Task: estimate the r2SCAN+rVV10 result for orthorhombic Ba₄PS₂ (Cmcm).
Answer: number of electrons in occupied 5p states per Ba atom 6.0, barycentre of the filled part of the Ba 5p band referenced to the Fermi energy -14.28 eV, number of electrons in occupied 3p states per P atom 4.9, barycentre of the filled part of the P 3p band referenced to the Fermi energy -1.91 eV, number of electrons in occupied 3p states per S atom 5.5 and barycentre of the filled part of the S 3p band referenced to the Fermi energy -3.67 eV

Task: estimate the r2SCAN+rVV10 result for zinc-blende InSb (F-43m).
Answer: number of electrons in occupied 5s states per In atom 1.1, centre of gravity of the occupied In 5s states with respect to the top of the valence band -5.95 eV, number of electrons in occupied 5p states per In atom 1.9, number of electrons in occupied 5s states per Sb atom 1.5, centre of gravity of the occupied Sb 5s states with respect to the top of the valence band -9.35 eV and number of electrons in occupied 5p states per Sb atom 3.5

Q: What does r²SCAN give for Ca2Pd3As (R-3m)?
A: The number of electrons in occupied 4d states per Pd atom is 9.4, the barycentre of the filled part of the Pd 4d band referenced to the Fermi energy is -3.30 eV, the number of electrons in occupied 4s states per As atom is 1.7, the barycentre of the filled part of the As 4s band referenced to the Fermi energy is -11.71 eV, the number of electrons in occupied 4p states per As atom is 3.9 and the barycentre of the filled part of the As 4p band referenced to the Fermi energy is -4.18 eV.

Task: estimate the r²SCAN result for monoclinic Ba₃InPd₂ (P2₁/c).
Answer: number of electrons in occupied 5p states per In atom 2.8 and barycentre of the filled part of the In 5p band referenced to the Fermi energy -1.58 eV

Q: What does r²SCAN give for tetragonal Al₃MnRh₄ (I4/mmm)?
A: The number of electrons in occupied 3d states per Mn atom is 5.5, the barycentre of the filled part of the Mn 3d band referenced to the Fermi energy is -2.85 eV, the number of electrons in occupied 4d states per Rh atom is 8.5, the barycentre of the filled part of the Rh 4d band referenced to the Fermi energy is -3.03 eV, the number of electrons in occupied 3p states per Al atom is 2.1 and the barycentre of the filled part of the Al 3p band referenced to the Fermi energy is -4.22 eV.

Task: estimate the r²SCAN result for tetragonal CeHRuSi (P4/nmm).
Answer: number of electrons in occupied 3p states per Si atom 2.7, barycentre of the filled part of the Si 3p band referenced to the Fermi energy -3.02 eV, number of electrons in occupied 1s states per H atom 1.1 and barycentre of the filled part of the H 1s band referenced to the Fermi energy -4.27 eV

Task: estimate the r²SCAN result for monoclinic Ba₂InSr₈ (C2/m).
Answer: number of electrons in occupied 5p states per Ba atom 6.0, barycentre of the filled part of the Ba 5p band referenced to the Fermi energy -14.66 eV, number of electrons in occupied 5s states per In atom 1.7, barycentre of the filled part of the In 5s band referenced to the Fermi energy -5.07 eV, number of electrons in occupied 5p states per In atom 3.7 and barycentre of the filled part of the In 5p band referenced to the Fermi energy -1.00 eV

Q: What does r2SCAN+rVV10 give for trigonal F₂HgO₆S₂ (P3̄)?
A: The number of electrons in occupied 5d states per Hg atom is 9.9, the centre of gravity of the occupied Hg 5d states with respect to the top of the valence band is -4.24 eV, the number of electrons in occupied 3p states per S atom is 1.3, the centre of gravity of the occupied S 3p states with respect to the top of the valence band is -6.38 eV, the number of electrons in occupied 2p states per O atom is 4.9 and the centre of gravity of the occupied O 2p states with respect to the top of the valence band is -3.11 eV.

Q: What does r²SCAN give for rhombohedral Al₅Ca₂Zn₁₂ (R3̄m)?
A: The number of electrons in occupied 3d states per Zn atom is 10, the barycentre of the filled part of the Zn 3d band referenced to the Fermi energy is -8.07 eV, the number of electrons in occupied 3p states per Al atom is 3.1 and the barycentre of the filled part of the Al 3p band referenced to the Fermi energy is -4.38 eV.

Task: estimate the r²SCAN result for monoclinic Ag₄MgO₈Pd₃ (C2/m).
Answer: number of electrons in occupied 4d states per Ag atom 9.7, barycentre of the filled part of the Ag 4d band referenced to the Fermi energy -4.40 eV, number of electrons in occupied 4d states per Pd atom 8.1, barycentre of the filled part of the Pd 4d band referenced to the Fermi energy -4.46 eV, number of electrons in occupied 2p states per O atom 5.0 and barycentre of the filled part of the O 2p band referenced to the Fermi energy -4.97 eV

Q: What does r2SCAN+rVV10 give for monoclinic Ag₂Ba₂S₃ (C2/m)?
A: The number of electrons in occupied 4d states per Ag atom is 9.9, the centre of gravity of the occupied Ag 4d states with respect to the top of the valence band is -3.58 eV, the number of electrons in occupied 5p states per Ba atom is 6.0, the centre of gravity of the occupied Ba 5p states with respect to the top of the valence band is -12.69 eV, the number of electrons in occupied 3p states per S atom is 5.3 and the centre of gravity of the occupied S 3p states with respect to the top of the valence band is -2.19 eV.

Q: What does r2SCAN+U give for MnCr2VO8 (Cmmm)?
A: The number of electrons in occupied 2p states per O atom is 4.9 and the barycentre of the filled part of the O 2p band referenced to the Fermi energy is -3.96 eV.